Calculated properties

We ran GGA-PBEsol on BaTa2O6 [P-31m] and found that its conventional cell volume is 138.9 Å³ and its number of atoms in the cell is 9.
When Mn1 Pt1 Sb1 [#131] is calculated with rev-vdW-DF2, the cell volume V (Z = 2) is 122.1 Å³.
When N3 Nb2 Ta1 [#155] is calculated with GGA-PBEsol, the cell volume V (hexagonal axes, 18 atoms) is 191.1 Å³.
We ran SevenNet-l3i5 (machine-learned potential) on Ba1 O1 S1 Zn1 [#186] and found that its unit cell volume is 178.0 Å³ and its number of atoms in the cell is 8.
When Be1 F4 Na2 [#14] is calculated with r²SCAN, the unit cell volume (Z = 4) is 338.2 Å³ and the volume per atom is 12.08 Å³.
When CsCl-type IrGa [#221] is calculated with GGA-PBEsol, the unit cell volume (Z = 1) is 27.57 Å³.
When NbMoS3Se [P3m1] is calculated with PBE+D3(BJ), the volume of the unit cell (6 atoms) is 111.6 Å³ and the volume per atom is 18.60 Å³.
We ran revTPSS on Hg3Se2Br2 [C2/m] and found that its unit-cell volume (Z = 8) is 1691 Å³.
When Ga4 Ge1 Sb2 Se1 [#82] is calculated with r²SCAN, the volume of the unit cell (16 atoms) is 419.8 Å³.
When Hf1 N4 Zr3 [#187] is calculated with GGA-PBEsol, the volume of the unit cell is 93.55 Å³ and the number of atoms in the cell is 8.
We ran r²SCAN+rVV10 on HgBr2 [P-3m1] and found that its volume of the unit cell is 88.05 Å³ and its number of formula units Z is 1.
We ran PBE+D3(BJ) on Ga6 In6 S2 Se9 Te1 [#157] and found that its unit-cell volume (Z = 1) is 649.1 Å³.
When In3 Th1 [#221] is calculated with r²SCAN, the volume of the conventional unit cell (4 atoms) is 105.4 Å³.
We ran PET-OMat-S (machine-learned potential) on Mg1 O4 Zn3 [#221] and found that its unit cell volume is 80.68 Å³ and its number of atoms in the cell is 8.
We ran vdW-DF-cx on Al2 Ba1 [#227] and found that its conventional cell volume (24 atoms) is 598.6 Å³ and its volume per atom is 24.94 Å³.
We ran LAK on B6 Ba2 H4 O13 [#4] and found that its volume of the unit cell is 504.0 Å³ and its number of atoms in the cell is 50.
We ran r²SCAN on ScSF [Pnma] and found that its unit-cell volume (12 atoms) is 194.3 Å³.
We ran MACE-MPA-0 (machine-learned potential) on Ir1 Lu3 O6 [#148] and found that its unit cell volume (hexagonal axes, Z = 6) is 793.6 Å³.
When F3 Li1 Na2 O3 W1 [#146] is calculated with r²SCAN, the volume of the conventional unit cell (hexagonal axes) is 367.4 Å³, the number of formula units Z is 3 and the volume per atom is 12.25 Å³.
We ran GGA-PBE on Ag1 Li1 Nb2 O6 [#146] and found that its unit cell volume (hexagonal axes) is 382.5 Å³ and its number of atoms in the cell is 30.
We ran GGA-PBEsol on Ge2 Hf2 Si1 Ti3 Zr1 [#38] and found that its cell volume (Z = 2) is 310.7 Å³ and its volume per atom is 17.26 Å³.
We ran r²SCAN on Al1 Ni2 Pt6 [#136] and found that its cell volume V (Z = 2) is 252.9 Å³.
When Li2 Pb1 Se3 [#44] is calculated with r²SCAN, the unit-cell volume is 318.5 Å³ and the number of formula units Z is 2.
We ran r²SCAN+rVV10 on As3 Ba2 Ta1 [#62] and found that its unit-cell volume is 752.9 Å³ and its number of formula units Z is 4.